[PBEsol+SOC] SnCeMg (space group I4/mmm): theoretical bandgap energy = 0.00 eV
[r2SCAN+rVV10] AgFrO (space group I4/mmm): average QTAIM charge of Fr = 0.81 e, average QTAIM charge of Ag = 0.34 e, average QTAIM charge of O = -1.15 e
[r2SCAN] NdCr2Si2C (space group P4/mmm) (remark: 4f moments left out): largest atom-resolved magnetic moment = 1.47 μB, saturation magnetization = 0.00 T, modulus of the electron spin polarization P(E_F) = 0.00 %, energy change from FM to the most stable non-FM ordering = -14 meV per magnetic atom [experiment: saturation moment per atom 0.31 μB (CeMg2Si2 type, 2 K, polycrystal average, not easy-axis value, magnetization)]
[PBEsol] Mn2YBaO6 (space group P4/mmm): net magnetic moment μ = 0.69 μ_B/atom